Simulation summary

TM predicts that Sr3AsClBr2 in P4/mmm has a unit-cell volume (Z = 1) of 233.8 Å³.
PBEsol predicts that Sr2CuCoSi2 in P-4m2 has a unit-cell volume of 134.9 Å³ and a number of atoms in the cell of 6.
PET-OMat-S (machine-learned potential) gives bismuth oxytelluride in I4/mmm a unit-cell volume (10 atoms) of 207.8 Å³.
SevenNet-l3i5 (machine-learned potential) predicts that chalcopyrite Ga$_{2}$SbAs has a unit-cell volume of 425.2 Å³ and a number of formula units Z of 4.
PBE predicts that Sn$_{2}$CuAu in P-3m1 has a unit-cell volume of 86.92 Å³ and a number of formula units Z of 1.
HSE06 predicts that Rh$_{3}$CoMg$_{2}$Ca$_{4}$ in C2 (remark: doubtful) has a unit-cell volume (Z = 2) of 440.0 Å³.
optB88-vdW gives HfTi3Si2C6 in P3m1 a unit-cell volume (12 atoms) of 151.8 Å³.
PET-MAD-S 1.6+D3(BJ) (machine-learned potential) predicts that C$_{7}$H$_{10}$N$_{2}$O$_{2}$ in P-1 has a unit-cell volume (Z = 2) of 350.0 Å³.
PET-MAD-S 1.6 (machine-learned potential) gives CdPt$_{2}$CaSr in Imm2 a unit-cell volume of 236.5 Å³ and a number of atoms in the cell of 10.
rev-vdW-DF2 predicts that GaInSe$_{2}$S in Cmc2$_{1}$ has a unit-cell volume (Z = 4) of 495.4 Å³.
r2SCAN predicts that Zn$_{4}$Cu$_{4}$Ir in I4/mmm has a unit-cell volume (18 atoms) of 228.1 Å³.
r2SCAN predicts that IrCr$_{5}$ in P4/mmm (remark: doubtful) has a unit-cell volume of 79.41 Å³, a number of formula units Z of 1 and a volume per atom of 13.23 Å³.
r2SCAN predicts that SnCdAg$_{2}$S$_{4}$ in Ama2 has a unit-cell volume of 787.3 Å³, a number of formula units Z of 4 and a volume per atom of 24.60 Å³.
r2SCAN predicts that IrOsTi$_{3}$ in I4mm has a unit-cell volume of 149.9 Å³ and a number of formula units Z of 2.
optB88-vdW predicts that NiCuSrP$_{2}$ in I-4m2 has a unit-cell volume (10 atoms) of 162.5 Å³.
PBEsol predicts that Zr2N2S in P63/mmc (remark: doubtful) has a unit-cell volume (10 atoms) of 142.4 Å³ and a volume per atom of 14.24 Å³.